Computed values

Cu6TaVS8 (No. 115) was studied in DFT (PBEsol), where its unit cell volume (16 atoms) equals 310.6 Å³ and its volume per atom equals 19.41 Å³.